Task: estimate the r²SCAN, harmonic, at constant volume result for orthorhombic AcHO (Pnma, #62).
Answer: constant-volume heat capacity at 298 K (r2SCAN, harmonic approximation) 54.6 J/(mol K)